DFT results

With r2SCAN, we obtain for Cs2CO3 (dicesium carbonate) in P21/c, no. 14 an electron mass (at 5° from [10−1]) of 0.53 m_e, an electron mass (at 13° from [101]) of 0.59 m_e and an electron mass (along b) of 0.61 m_e.
Calculations on Cs2TlTiCl6 (cesium thallium titanium chloride) in P-1, no. 2 with r2SCAN+U+rVV10 yield an electron mass (at 3° from a) of 2.7 m_e, an electron mass (along [1−1−1]) of 7.2 m_e and an electron mass (at 2° from [01−1]) of 24 m_e.
Calculations on BaSb in P-62m with r2SCAN+rVV10 yield an electron mass (in the ab plane) of 1.7 m_e and an electron mass (along c) of 0.081 m_e.
Calculations on Ba2AsN2 in C2/m, no. 12 with r2SCAN+rVV10 yield an electron mass (at 16° from [101]) of 0.35 m_e, an electron mass (along b) of 0.57 m_e and an electron mass (at 11° from [10−1]) of 3.4 m_e.
With r2SCAN, we obtain for LiSrC3O3N3 in C2/c an electron mass (along b) of 1.3 m_e, an electron mass (at 6° from the normal to the ab plane) of 2.8 m_e and an electron mass (at 6° from a) of 21 m_e.
With r2SCAN, we obtain for Ag3AuS2 (silver gold sulfide) in R32, no. 155 an electron mass (in the ab plane) of 0.77 m_e and an electron mass (along c) of 0.33 m_e.
Calculations on C18H24Cl2N4O2 in P-1, no. 2 with r2SCAN+rVV10 yield an electron mass (at 5° from a) of 2.5 m_e and an electron mass (at 15° from c) of 5.1 m_e.
With r2SCAN+U, we obtain for calcite-type iron(III) borate in R-3c, no. 167 an electron mass (in the ab plane) of 13 m_e and an electron mass (along c) of 17 m_e.
Calculations on Sb2OS2 (antimony oxysulfide) in P4/nmm, no. 129 with r2SCAN+rVV10 yield an electron mass (in the ab plane) of 0.16 m_e and an electron mass (along c) of 4.9 m_e.
Calculations on Ca2TmTaO6 (calcium thulium tantalum oxide) in P21/c, no. 14 with r2SCAN yield an electron mass (along b) of 1.0 m_e, an electron mass (at 13° from the normal to the ab plane) of 1.1 m_e and an electron mass (at 13° from a) of 1.3 m_e.
Calculations on Ba(VO)2(AsO4)2 in Cc with r2SCAN+U yield an electron mass (along b) of 5.2 m_e, an electron mass (at 16° from a) of 11 m_e and an electron mass (at 16° from the normal to the ab plane) of 18 m_e.
With r2SCAN, we obtain for CaBe2P2 (calcium beryllium phosphide) in P-3m1, no. 164 an electron mass (in the ab plane) of 0.31 m_e and an electron mass (along c) of 6.5 m_e.